Computed values

1. ordered ZnTe<sub>0.75</sub>Se<sub>0.25</sub> (No. 215): r2SCAN+D3(BJ)-ATM conventional cell volume 213.5 Å³, number of atoms in the cell 8